monoclinic HINa2O [C2/c]; DFT-PBE; formation energy per atom: -1.29 eV/atom